Simulation summary

lithium metagermanate (space group Cmc2_1, No. 36), T = 300 K
functional: r²SCAN
κ_L along a: 9.9 W/(m K)
b-direction phonon thermal conductivity k_ph: 12 W/(m K)
LTC along the c-axis: 17 W/(m K)

α′-FeCo
functional: r²SCAN
CIELAB lightness: 76
CIELAB a*: 2
CIELAB yellow-blue coordinate b*: 1
C*: 2

BaCa2MgSi2O8 (space group P-3, No. 147), gap: HSE06, wavelength: 193, thickness: 500
functional: r²SCAN with independent particles and HSE06's gap, where absorption reaches 1 per μm
remark: by direct transitions alone, 0.17 eV above the indirect gap
optical absorption edge taken at α = 1 μm⁻¹: 7.10 eV

Ta2NbVO10 (space group P-4m2, No. 115)
functional: PET-OMAD-S (machine-learned potential)
V/N: 13.6 Å^3/atom

L21 ScNi2Ga
functional: r²SCAN
interband ε_2 at 3 eV: 9.0
interband ε_2 at 5 eV: 11

Na3YIn2O6 (space group C2/m, No. 12)
functional: r²SCAN
m_e*: 0.36 m0

Rb3TlRu2O8 (space group P-3m1, No. 164)
functional: r²SCAN
minimum ruthenium–oxygen bond distance d_min: 1.74 Å
minimum thallium–oxygen bond distance d_min: 2.65 Å
minimum rubidium–oxygen bond distance d_min: 2.70 Å

YSbTe (space group Pnma, No. 62)
functional: r²SCAN
remark: the doped crystal may be unstable
λ (r2SCAN, electron doping of 0.1 e/atom): 1.17
r2SCAN logarithmically averaged phonon energy ħω_log with 0.1 added electrons per atom: 9.0 meV
superconducting critical temperature T_c at an electron doping of 0.1 per atom (anisotropic theory, r2SCAN): 10.1 K
r2SCAN superconducting transition temperature at a doping of 0.1 electrons per atom: 9.7 K

olivine-type Mg2SiS4, Li_Mg, 4c site (0.23, 0.25, 0.49)
functional: DD-RSH-CAM
(−/+) transition level above the valence band: 1.10 eV
(−/+) transition level below the conduction band: 3.69 eV

Sc5Al3 (space group I4/mcm, No. 140)
functional: PET-OMat-S (machine-learned potential)
V/N: 21.3 Å^3/atom

Ba8Pd2Cu (space group C2/m)
functional: r²SCAN+rVV10
μ_0M_s: 0.009 T
electron spin polarisation at ε_F: -8 %

TlO4Br (space group Pnma)
functional: r²SCAN
computed min. direct gap: 3.644 eV

HfTiMoNi (space group P4mm)
functional: GGA-PBEsol
lowest optical phonon frequency at Γ (imaginary shown as negative): 95.61 cm-1

Ba3Pt2ZrO9 (space group P6_3/mmc, No. 194), p-type conduction
functional: r²SCAN + SOC
thermoelectric power at 600 K and a carrier density of 1e+18 cm⁻³: 774 uV/K
thermoelectric power at 600 K and a carrier density of 1e+19 cm⁻³: 576 uV/K
thermoelectric power at 600 K and a carrier density of 1e+20 cm⁻³: 378 uV/K
thermoelectric power at 600 K and a carrier density of 1e+21 cm⁻³: 181 uV/K

PuO2(O2)·4H2O (space group C2/c, No. 15)
functional: r²SCAN+rVV10
size of the spin moment per plutonium atom with spin-orbit interaction included: 1.54 μB
total spin moment M_spin with spin–orbit coupling (SOC): 1.87 μB per formula unit

HfPt2S6 (space group R-3, No. 148), two-dimensional structure, number of layers: 1
functional: r²SCAN+D3(BJ)-ATM
cleavage energy E_cl: 0.25 J/m²

platinum disulfide (space group P6_3mc, No. 186), two-dimensional structure, thickness of 4 layers
functional: PET-OMat-S+D3(BJ) (machine-learned potential)
cleavage energy E_cl: 0.53 J/m²

beta-indium monoselenide (space group P6_3/mmc, No. 194), scheme: MBD-FI, parts: layers
functional: HSE06+TS (on r²SCAN+rVV10's structures)
E_exf (HSE06+TS): 18.1 meV/Å^2

B4AsP3 (space group Cm, No. 8)
functional: PET-OMAD-S (machine-learned potential)
isotropic shear modulus μ (Hill approximation): 126.3 GPa
E_VRH: 297.1 GPa
frequency of the highest optical mode at Γ in the computed cell: 768.9 cm-1
enthalpy of mixing ΔH_mix from the P63mc end members BAs and BP: 13.04 meV per atom
Hill-averaged Poisson ratio: 0.176
Vickers hardness predicted by an empirical model: 19.07 GPa

m-zirconium dioxide, nearest-neighbor Al_Zr–Sr_Zr pair
functional: HSE
remark: the host may rearrange around Al_Zr–Sr_Zr(0); shallow levels aren't counted
upper limit of the stable charge-state range: 0 e

Ba2Bi2O5 (space group P4/mmm)
functional: HSE06 + SOC
intrinsic charge-carrier density (n_i, 300 K): 5.8e+19 cm^-3
intrinsic charge-carrier density (n_i, 600 K): 7.9e+19 cm^-3
intrinsic charge-carrier density (n_i, 900 K): 1.1e+20 cm^-3

La3Au4Zn2 (space group Amm2, No. 38)
functional: r²SCAN
real part of the relative permittivity at 633 nm: -10
optical dielectric constant (imaginary part, 633 nm): 17

Mg3V2O5 (space group C2/m, No. 12)
functional: r²SCAN+U
spin-spiral energy gain over the lowest collinear state: 4.8 meV per magnetic atom
spin-spiral rotation angle per unit length: 512 ° per nm
spin-spiral period: 7 Å
deviation from collinearity of the nearest mutually rotated spins in the spin spiral: 76 °

Zn2GaV3O11 (space group P-1, No. 2)
functional: r²SCAN
compression modulus: 137 GPa

wurtzite beryllium oxide, S_O, growth conditions giving the lowest defect formation energy
functional: r²SCAN with HSE06 band edges
remark: further charges may be stable
formation energy for E_F in the middle of the band gap: 3.21 eV

Ti2CrB6 (space group P6/mmm)
functional: r²SCAN
g(E_F): 0.18 per eV per atom

kappa-phase Zr9Mo4Ni
functional: r²SCAN
compression modulus: 134 GPa

Ba6Zn6HfS14 (space group I4/mcm, No. 140)
functional: HSE
computed bandgap energy: 3.01 eV

In7Te10 (space group R32, No. 155), electron carriers
functional: HSE
thermoelectric power at 900 K and a carrier density of 1e+18 cm⁻³: -693 uV/K
thermoelectric power at 900 K and a carrier density of 1e+19 cm⁻³: -495 uV/K
thermoelectric power at 900 K and a carrier density of 1e+20 cm⁻³: -299 uV/K
thermoelectric power at 900 K and a carrier density of 1e+21 cm⁻³: -106 uV/K

Hf6NiGe2 (space group P-62m, No. 189), +1% uniaxial deformation along [0001], cell otherwise fixed
functional: r²SCAN+SOC
computed bandgap energy: 0.00 eV

FeC6O4Cl2·3H2O (space group C2/c, No. 15)
functional: r²SCAN+U+rVV10
electron effective mass m_e* at 17° from c: 3.8 m0
electron effective mass along the b axis: 11 m0
electron effective mass m* along a direction tilted 17° from the reciprocal axis a*: 17 m0

TiCoRhSn (space group F-43m, No. 216)
functional: r²SCAN
site-projected magnetic moment of Ti: 0.09 μB
site-projected magnetic moment of Co: 1.65 μB
site-projected magnetic moment of Rh: 0.32 μB